1. Os3Ge (Pm-3m, #221): r2SCAN (remark: another spin order may be lower) total moment μ_tot 2.24 μB per formula unit
2. U2IrZn3 (R-3m, #166): r2SCAN net magnetic moment 0.00 μB/formula unit
3. Sc2S3 (P21/m): r2SCAN+rVV10 magnetic moment 0.00 μB/formula unit
4. TlDySe2 (R-3m, #166): r2SCAN+rVV10 (remark: 4f moments left out) total magnetic moment 0.00 μB per formula unit
5. Cs3Rb2(SCN)5 (P1, #1): r2SCAN magnetic moment 0.00 μB/formula unit
6. RuNiCu (P4mm, #99): BEEF-vdW magnetic moment 0.32 μB/formula unit
7. YMn6Sn2Si2Ge2 (P6/mmm, #191): PW91 (remark: another spin order may be lower) net magnetic moment 11.73 μB per formula unit
8. Bi8CuAl7(BO3)16 (P1, #1): r2SCAN (remark: the magnetic order is undecided) total spin moment per formula unit 2.00 μB
9. NdCr4Al8 (I4/mmm, #139): r2SCAN (remark: 4f moments left out) total magnetic moment per formula unit 0.00 μB
10. Cs2SrCo2F8 (R-3m): PBE+U (remark: another spin order may be lower) magnetic moment 6.01 μB/formula unit
11. Cr2ZrTe4 (C2/m, #12): r2SCAN+rVV10 total magnetic moment 7.72 μB per formula unit
12. Cu2TiPd (P4/mmm, #123): LDA magnetic moment 0.24 μB/formula unit
13. chromium(III) tantalate (CrTaO4) (P2/c, #13): r2SCAN+U net moment per formula unit 0.00 μB
14. KHg2MnBr8 (P-1): r2SCAN+U+rVV10 magnetic moment 4.00 μB/formula unit
15. CrTiF8 (P-1, #2): r2SCAN+U+rVV10 total magnetic moment 0.00 μB/formula unit
16. RbAg2Sc3Te6 (C2/m, #12): r2SCAN+rVV10 magnetic moment 0.00 μB per formula unit
17. CoMg2 (P-3m1, #164): PBE (remark: another spin order may be lower) total magnetic moment 1.24 μB/formula unit
18. Mn4CoGe (Cmmm, #65): r2SCAN net magnetic moment 0.00 μB per formula unit
19. bismuth orthosilicate (Bi4Si3O12) (I-43d, #220): r2SCAN net moment 0.00 μB/formula unit
20. Sm4Si2O7S3 (I41/amd): HSE06 (remark: 4f moments left out) total spin moment 0.00 μB/formula unit
21. Zr2SiN4 (P212121, #19): r2SCAN magnetic moment per formula unit 0.00 μB
22. SrFe3Cr9O19 (P63/mmc): r2SCAN+U total magnetic moment per formula unit 12.00 μB
23. NdAg3As (P4/nmm): BEEF-vdW (remark: 4f moments left out) net moment per formula unit 0.00 μB
24. LiBe(SO4)F (P21/m, #11): HSE06 total spin moment 0.00 μB/formula unit